DFT results

At the r2SCAN+rVV10 level, a (011̄5)-oriented surface of rhombohedral CdAlSbS in No. 160 (remark: may be polar) shows a surface energy σ of 0.79 J m⁻².